DFT results

Crystal; Space group; Method; Remark; Total spin moment [μB per formula unit]
trigonal Sm6O6TeS2; P-31m; hybrid DFT (HSE06); another spin order may be lower; 30.0
orthorhombic Bi2SeS2; Pnma; hybrid DFT (HSE06); -; 0.00